Calculated properties

Cs2SnI6 (Fm-3m) was studied in PBEsol, harmonic, where its PBEsol highest phonon frequency ω_max equals 172 1/cm, its largest imaginary phonon frequency from PBEsol (shown as negative, 0 if none) equals 0 1/cm, its lowest zone-centre optic phonon frequency in PBEsol (negative values denote imaginary modes) equals 5 1/cm, its isochoric heat capacity at T = 298 K from harmonic lattice dynamics (DFT-PBEsol) equals 222.3 J/(mol K), its average Cs vibrational frequency (PBEsol) equals 37 1/cm and its PBEsol rms displacement of Cs along one axis at 298 K equals 0.233 angstrom.
tetragonal SrAg2Ge2 (I4/mmm, #139) was studied in PBEsol, harmonic, where its PBEsol highest phonon frequency ω_max equals 237 1/cm, its largest imaginary phonon frequency from PBEsol (shown as negative, 0 if none) equals 0 1/cm, its minimum PBEsol ω_opt at Γ (< 0 if imaginary) equals 58 1/cm, its isochoric heat capacity at T = 298 K from harmonic lattice dynamics (DFT-PBEsol) equals 121.0 J/(mol K), its average Ge vibrational frequency (PBEsol) equals 150 1/cm and its PBEsol rms displacement of Ge along one axis at 298 K equals 0.100 angstrom.